Calculated properties

RPBE gives In in I4/mmm a unit-cell volume of 57.58 Å³ and a number of atoms in the cell of 2.
r²SCAN predicts that orthorhombic La2IrGa in Amm2 has a unit-cell volume (8 atoms) of 206.6 Å³.